Calculated properties

TiAuZn2 (No. 225)
functional: MACE-MPA-0 (machine-learned potential)
volume of the conventional unit cell: 246.4 Å³
number of atoms in the cell: 16

AlBNAs (No. 156)
functional: DFT-PBEsol
cell volume: 49.43 Å³
number of atoms in the cell: 4

VCr2 (Fd-3m)
functional: SCAN+rVV10
cell volume V: 289.4 Å³
number of atoms in the cell: 24

boron monoselenide (No. 166)
functional: HSE06+D3
cell volume V (hexagonal axes, Z = 6): 196.6 Å³